Calculated properties

Compound & Symmetry & Theory & Result \\
\hline
YCo6Zn6 & Immm & DFT-r2SCAN & closest Co–Co contact distance 2.43 Å; nearest-neighbour bond length d(Co–Zn) 2.49 Å; closest Zn–Zn contact distance 2.54 Å; nearest-neighbour bond length d(Y–Zn) 2.87 Å \\
NiPd3Si4 & #11 & DFT-r2SCAN & imaginary part of the interband dielectric function at 0.5 eV 36; imaginary part of the interband dielectric function at 0.75 eV 20; imaginary part of the interband dielectric function at 1 eV 17; imaginary part of the interband dielectric function at 1.25 eV 14; imaginary part of the interband dielectric function at 1.5 eV 14; imaginary part of the interband dielectric function at 2 eV 18 \\